First-principles data

With r2SCAN with HSE06 band edges, we obtain for a magnesium substitutional on bismuth (MgBi) in bismuth selenite (Bi2(SeO3)3) in P21/c, no. 14 (Wyckoff position 4e (0.33, 0.13, 0.69), at the chemical potential limit most favorable to the defect) a formation energy at the VBM for charge state -1 of 3.01 eV.
With r2SCAN with HSE06 band edges, we obtain for interstitial O in GeAt4O12 in P-1 (in equilibrium with the phases into which the crystal would decompose) a formation energy at the VBM for charge state 0 of 1.67 eV, a formation energy at the VBM for charge state -1 of 3.64 eV and a formation energy at the VBM for charge state -2 of 4.97 eV.
With r2SCAN with HSE06 band edges, we obtain for a nitrogen substitutional on oxygen (NO) in Co2CaO4 in Pnma, no. 62 (growth environment most conducive to this defect, lattice site 4c (0.08, 0.25, 0.57)) a formation energy at the VBM for charge state -1 of 4.93 eV.
With r2SCAN+rVV10 with HSE06 band edges, we obtain for an Er-for-Ge substitution in α-GeTe (at the allowed chemical potentials that minimize its formation energy) (remark: further charges may be stable) a formation energy at the VBM for charge state +1 of 0.72 eV and a formation energy at the VBM for charge state 0 of 1.44 eV.
With r2SCAN+rVV10 with HSE06 band edges, we obtain for Be vacancy in HgBeTe2 in I-42d (in the growth that favours it most) (remark: further charges may be stable) a formation energy at the VBM for charge state +2 of 1.24 eV, a formation energy at the VBM for charge state +1 of 1.32 eV, a formation energy at the VBM for charge state 0 of 1.39 eV, a formation energy at the VBM for charge state -1 of 1.59 eV and a formation energy at the VBM for charge state -2 of 1.92 eV.
With r2SCAN with HSE06 band edges, we obtain for a europium substitutional on strontium (EuSr) in distorted perovskite strontium hafnium sulfide (at the chemical potential limit most favorable to the defect) a formation energy at the VBM for charge state +1 of -0.97 eV and a formation energy at the VBM for charge state 0 of -0.02 eV.
Calculations on a tin vacancy defect (VSn) in SnBe2GeP4 in I-4, no. 82 (at the chemical potential limit most favorable to the defect) with r2SCAN with HSE06 band edges yield a formation energy at the VBM for charge state +2 of 1.81 eV, a formation energy at the VBM for charge state +1 of 1.80 eV, a formation energy at the VBM for charge state 0 of 2.29 eV, a formation energy at the VBM for charge state -2 of 6.13 eV and a formation energy at the VBM for charge state -3 of 7.73 eV.
Calculations on Ga on Sr's site in SrGa2Si2O8 in P21/c (in the growth that favours it most) with r2SCAN with HSE06 band edges yield a formation energy at the VBM for charge state +1 of 0.18 eV, a formation energy at the VBM for charge state 0 of 2.90 eV and a formation energy at the VBM for charge state -1 of 6.18 eV.
Calculations on P on Si's site in Be2SnSiAs4 in I-4 (in the growth that favours it most) with r2SCAN with HSE06 band edges (remark: further charges may be stable) yield a formation energy at the VBM for charge state +1 of 0.46 eV and a formation energy at the VBM for charge state 0 of 1.42 eV.
With r2SCAN+rVV10 with HSE06 band edges, we obtain for an indium substitutional on cadmium (InCd) in Cd2HgSe2S in Cmc21, no. 36 (at the chemical potential limit most favorable to the defect) a formation energy at the VBM for charge state +1 of -0.94 eV and a formation energy at the VBM for charge state 0 of 0.25 eV.
With r2SCAN+rVV10 with HSE06 band edges, we obtain for tantalum in an interstitial position (Ta_i) in zinc-blende ZnTe (at the chemical potential limit most favorable to the defect) a formation energy at the VBM for charge state +4 of 2.80 eV, a formation energy at the VBM for charge state +3 of 1.99 eV, a formation energy at the VBM for charge state +2 of 1.86 eV, a formation energy at the VBM for charge state +1 of 3.12 eV, a formation energy at the VBM for charge state 0 of 4.87 eV and a formation energy at the VBM for charge state -1 of 7.09 eV.
With r2SCAN+rVV10 with HSE06 band edges, we obtain for a cobalt substitutional on gold (CoAu) in Au2Se3O10 in Cmc21, no. 36 (at the chemical potentials of the host's decomposition phases) a formation energy at the VBM for charge state +1 of 0.24 eV, a formation energy at the VBM for charge state 0 of 0.97 eV and a formation energy at the VBM for charge state -1 of 3.33 eV.